According to GGA-PBE, tetragonal CaMnSi (calcium manganese silicide) (P4/nmm, no. 129) has a unit-cell volume (Z = 2) of 120.2 Å³ and a volume per atom of 20.04 Å³.
According to r²SCAN, hexagonal Sn₂PbSi (tin lead silicide) (P-6m2, no. 187) has a cell volume of 259.8 Å³ and a number of atoms in the cell of 8.
At the PET-MAD-S 1.6 (machine-learned potential) level, monoclinic Zn₂SiF₈ (C2/m, no. 12) shows a unit-cell volume of 236.9 Å³ and a number of atoms in the cell of 22.
At the r²SCAN+rVV10 level, Na3Sb2Br9 (C2) shows a unit cell volume (28 atoms) of 884.0 Å³.
At the LDA level, Ir (I4/mmm) shows a cell volume (2 atoms) of 28.35 Å³.
At the SevenNet-l3i5 (machine-learned potential) level, orthorhombic Ba₃SrAsBiO (Imm2, no. 44) shows a unit cell volume (14 atoms) of 493.5 Å³ and a volume per atom of 35.25 Å³.
According to r²SCAN, orthorhombic SrRu₂Te₅ (strontium ruthenium telluride) (Pmn2₁, no. 31) has a cell volume of 484.8 Å³ and a number of formula units Z of 2.
According to GGA-PBEsol, orthorhombic MgCdHg₂Se₄ (magnesium cadmium mercury selenide) (Pmm2, no. 25) has a unit cell volume (8 atoms) of 224.5 Å³.
At the r²SCAN level, CdZn2Be2S5 (C2) shows a unit-cell volume of 365.0 Å³ and a number of formula units Z of 2.
At the PET-OMAD-S (machine-learned potential) level, monoclinic Sr₃Tl₆AsP₅ (Cm, no. 8) shows a conventional cell volume of 826.1 Å³ and a number of atoms in the cell of 30.
According to r²SCAN+SOC, trigonal LaScPd₂Ga₂ intermetallic (P-3m1, no. 164) has a cell volume V (Z = 1) of 120.3 Å³.
At the EAM (force field) level, tetragonal AuCu₂Mg intermetallic (I-4m2, no. 119) shows a cell volume V of 125.4 Å³ and a number of atoms in the cell of 8.
According to HSE, trigonal Ti₃VAl₂C₂ (titanium vanadium aluminum carbide) (P3m1, no. 156) has a cell volume V of 104.7 Å³, a number of formula units Z of 1 and a volume per atom of 13.09 Å³.
At the SevenNet-0 (machine-learned potential) level, cubic CoIn intermetallic (Pm-3m, no. 221) shows a unit cell volume of 30.62 Å³ and a number of formula units Z of 1.
At the vdW-DF-cx level, rhombohedral BaLa₂Ir intermetallic (R-3m, no. 166) shows a cell volume V (hexagonal axes, Z = 3) of 440.9 Å³.
At the r²SCAN+U level, brannerite-type MgV2O6 (C2/m) shows a unit cell volume (Z = 2) of 201.8 Å³.
At the r²SCAN level, rhombohedral europium fluorobromide (EuBrF) (R-3m, no. 166) shows a volume of the unit cell (hexagonal axes) of 471.4 Å³, a number of atoms in the cell of 18 and a volume per atom of 26.19 Å³.
According to r²SCAN, monoclinic FrKSnO₃ (francium potassium tin oxide) (C2/c, no. 15) has a unit cell volume (Z = 4) of 480.7 Å³.
At the r²SCAN0 level, K3AlF6 (Fm-3m) shows a unit cell volume of 615.2 Å³, a number of formula units Z of 4 and a volume per atom of 15.38 Å³.
According to r²SCAN+rVV10, MgGa2S4 (R-3m) has a cell volume V (hexagonal axes) of 433.4 Å³ and a number of atoms in the cell of 21.
At the r²SCAN level, Ni3Sn2Sb (Cmcm) shows a cell volume (Z = 4) of 407.9 Å³.
At the PET-MAD-S 1.6 (machine-learned potential) level, tetragonal TiPtAuLi intermetallic (I-4m2, no. 119) shows a unit cell volume of 121.7 Å³, a number of formula units Z of 2 and a volume per atom of 15.21 Å³.
According to HSE, monoclinic Cu₂ZnSiTeS₃ (Cm, no. 8) has a unit-cell volume of 323.4 Å³ and a number of atoms in the cell of 16.
At the PET-OMAD-S+D3(BJ) (machine-learned potential) level, CsPbBr2Cl (P4/mmm) shows a unit cell volume of 186.6 Å³, a number of formula units Z of 1 and a volume per atom of 37.31 Å³.